Sc₂Ni₃B₆ (space group Cmmm) was studied in r²SCAN, where its interband part of Im ε(ω) at a photon energy of 3 eV equals 11 and its interband part of Im ε(ω) at a photon energy of 5 eV equals 8.2.
CaPd₃Si₂ (space group P6/mmm) was studied in r²SCAN, where its interband part of Im ε(ω) at a photon energy of 0.5 eV equals 50, its interband part of Im ε(ω) at a photon energy of 0.75 eV equals 33, its interband part of Im ε(ω) at a photon energy of 1 eV equals 28, its interband part of Im ε(ω) at a photon energy of 1.25 eV equals 23, its interband part of Im ε(ω) at a photon energy of 1.5 eV equals 18 and its interband part of Im ε(ω) at a photon energy of 2 eV equals 9.8.
Ca₇Ni₄Si₁₃ (space group P4/m) was studied in r²SCAN, where its interband part of Im ε(ω) at a photon energy of 0.5 eV equals 38, its interband part of Im ε(ω) at a photon energy of 0.75 eV equals 33, its interband part of Im ε(ω) at a photon energy of 1 eV equals 30, its interband part of Im ε(ω) at a photon energy of 1.25 eV equals 27, its interband part of Im ε(ω) at a photon energy of 1.5 eV equals 24 and its interband part of Im ε(ω) at a photon energy of 2 eV equals 24.
Within r²SCAN, Ti₂Pt₃Cu₃ (space group R32) is found to have an interband part of Im ε(ω) at a photon energy of 3 eV of 21 and an interband part of Im ε(ω) at a photon energy of 5 eV of 9.2.
Ni₆CuAl (space group P4/mmm) was studied in r²SCAN, where its interband part of Im ε(ω) at a photon energy of 0.5 eV equals 69, its interband part of Im ε(ω) at a photon energy of 0.75 eV equals 70, its interband part of Im ε(ω) at a photon energy of 1 eV equals 51, its interband part of Im ε(ω) at a photon energy of 1.25 eV equals 36, its interband part of Im ε(ω) at a photon energy of 1.5 eV equals 25 and its interband part of Im ε(ω) at a photon energy of 2 eV equals 19.
Within r²SCAN, Y3MgAg3In2 (space group Amm2) is found to have an interband part of Im ε(ω) at a photon energy of 0.5 eV of 55, an interband part of Im ε(ω) at a photon energy of 0.75 eV of 38, an interband part of Im ε(ω) at a photon energy of 1 eV of 28, an interband part of Im ε(ω) at a photon energy of 1.25 eV of 25, an interband part of Im ε(ω) at a photon energy of 1.5 eV of 22 and an interband part of Im ε(ω) at a photon energy of 2 eV of 17.
Ba₂Ni₄Ga₃Ge (space group P-4m2) was studied in r²SCAN, where its interband part of Im ε(ω) at a photon energy of 0.5 eV equals 48, its interband part of Im ε(ω) at a photon energy of 0.75 eV equals 43, its interband part of Im ε(ω) at a photon energy of 1 eV equals 31, its interband part of Im ε(ω) at a photon energy of 1.25 eV equals 22, its interband part of Im ε(ω) at a photon energy of 1.5 eV equals 20 and its interband part of Im ε(ω) at a photon energy of 2 eV equals 11.
Within r²SCAN, Ba₃In₈Sn₃ (space group Immm) is found to have an interband part of Im ε(ω) at a photon energy of 0.5 eV of 106, an interband part of Im ε(ω) at a photon energy of 0.75 eV of 70, an interband part of Im ε(ω) at a photon energy of 1 eV of 42, an interband part of Im ε(ω) at a photon energy of 1.25 eV of 34, an interband part of Im ε(ω) at a photon energy of 1.5 eV of 32 and an interband part of Im ε(ω) at a photon energy of 2 eV of 24.
BaLaAu₄ (space group I-4m2) was studied in r²SCAN, where its interband part of Im ε(ω) at a photon energy of 3 eV equals 6.1 and its interband part of Im ε(ω) at a photon energy of 5 eV equals 7.0.
FeZn₁₃ (space group C2/m) was studied in r²SCAN, where its interband part of Im ε(ω) at a photon energy of 0.5 eV equals 59, its interband part of Im ε(ω) at a photon energy of 0.75 eV equals 50, its interband part of Im ε(ω) at a photon energy of 1 eV equals 48, its interband part of Im ε(ω) at a photon energy of 1.25 eV equals 47, its interband part of Im ε(ω) at a photon energy of 1.5 eV equals 44 and its interband part of Im ε(ω) at a photon energy of 2 eV equals 43.
Pd₂PtCu₅ (space group I4/mmm) was studied in r²SCAN, where its interband part of Im ε(ω) at a photon energy of 3 eV equals 8.9 and its interband part of Im ε(ω) at a photon energy of 5 eV equals 5.0.
Within r²SCAN, NpOs2Si2 (space group I4/mmm) is found to have an interband part of Im ε(ω) at a photon energy of 0.5 eV of 39, an interband part of Im ε(ω) at a photon energy of 0.75 eV of 36, an interband part of Im ε(ω) at a photon energy of 1 eV of 30, an interband part of Im ε(ω) at a photon energy of 1.25 eV of 21, an interband part of Im ε(ω) at a photon energy of 1.5 eV of 20 and an interband part of Im ε(ω) at a photon energy of 2 eV of 14.
Within r²SCAN, TiNi₆Sn (space group P4/mmm) is found to have an interband part of Im ε(ω) at a photon energy of 3 eV of 15 and an interband part of Im ε(ω) at a photon energy of 5 eV of 6.6.
Within r²SCAN, SmPtGe₂ (space group Immm) is found to have an interband part of Im ε(ω) at a photon energy of 3 eV of 16 and an interband part of Im ε(ω) at a photon energy of 5 eV of 9.8.
CrCuGa₂ (space group P4/mmm) was studied in r²SCAN, where its interband part of Im ε(ω) at a photon energy of 0.5 eV equals 20, its interband part of Im ε(ω) at a photon energy of 0.75 eV equals 24, its interband part of Im ε(ω) at a photon energy of 1 eV equals 23, its interband part of Im ε(ω) at a photon energy of 1.25 eV equals 32, its interband part of Im ε(ω) at a photon energy of 1.5 eV equals 23 and its interband part of Im ε(ω) at a photon energy of 2 eV equals 28.
Y₃Mg₇ (space group C2/m) was studied in r²SCAN, where its interband part of Im ε(ω) at a photon energy of 3 eV equals 9.4 and its interband part of Im ε(ω) at a photon energy of 5 eV equals 5.0.
ScRhSi₂ (space group Pnma) was studied in r²SCAN, where its interband part of Im ε(ω) at a photon energy of 3 eV equals 20 and its interband part of Im ε(ω) at a photon energy of 5 eV equals 11.
HfTi2C (space group Cmmm) was studied in r²SCAN, where its interband part of Im ε(ω) at a photon energy of 0.5 eV equals 20, its interband part of Im ε(ω) at a photon energy of 0.75 eV equals 27, its interband part of Im ε(ω) at a photon energy of 1 eV equals 27, its interband part of Im ε(ω) at a photon energy of 1.25 eV equals 24, its interband part of Im ε(ω) at a photon energy of 1.5 eV equals 24 and its interband part of Im ε(ω) at a photon energy of 2 eV equals 18.
Pt₅Ge (space group C2/m) was studied in r²SCAN, where its interband part of Im ε(ω) at a photon energy of 0.5 eV equals 98, its interband part of Im ε(ω) at a photon energy of 0.75 eV equals 74, its interband part of Im ε(ω) at a photon energy of 1 eV equals 61, its interband part of Im ε(ω) at a photon energy of 1.25 eV equals 51, its interband part of Im ε(ω) at a photon energy of 1.5 eV equals 41 and its interband part of Im ε(ω) at a photon energy of 2 eV equals 25.
Within r²SCAN, MgPt₅Bi (space group P4/mmm) is found to have an interband part of Im ε(ω) at a photon energy of 0.5 eV of 34, an interband part of Im ε(ω) at a photon energy of 0.75 eV of 51, an interband part of Im ε(ω) at a photon energy of 1 eV of 71, an interband part of Im ε(ω) at a photon energy of 1.25 eV of 52, an interband part of Im ε(ω) at a photon energy of 1.5 eV of 43 and an interband part of Im ε(ω) at a photon energy of 2 eV of 31.
CrMnRu (space group Imma) was studied in r²SCAN, where its interband part of Im ε(ω) at a photon energy of 0.5 eV equals 100, its interband part of Im ε(ω) at a photon energy of 0.75 eV equals 73, its interband part of Im ε(ω) at a photon energy of 1 eV equals 63, its interband part of Im ε(ω) at a photon energy of 1.25 eV equals 55, its interband part of Im ε(ω) at a photon energy of 1.5 eV equals 48 and its interband part of Im ε(ω) at a photon energy of 2 eV equals 41.
Within r²SCAN, La₂Pd₂Pb (space group P4/mbm) is found to have an interband part of Im ε(ω) at a photon energy of 0.5 eV of 78, an interband part of Im ε(ω) at a photon energy of 0.75 eV of 33, an interband part of Im ε(ω) at a photon energy of 1 eV of 31, an interband part of Im ε(ω) at a photon energy of 1.25 eV of 25, an interband part of Im ε(ω) at a photon energy of 1.5 eV of 21 and an interband part of Im ε(ω) at a photon energy of 2 eV of 13.
CaLaAuIn (space group F-43m) was studied in r²SCAN, where its interband part of Im ε(ω) at a photon energy of 3 eV equals 4.6 and its interband part of Im ε(ω) at a photon energy of 5 eV equals 4.8.
Ca₂AuIn₇ (space group P-4m2) was studied in r²SCAN, where its interband part of Im ε(ω) at a photon energy of 3 eV equals 13 and its interband part of Im ε(ω) at a photon energy of 5 eV equals 3.8.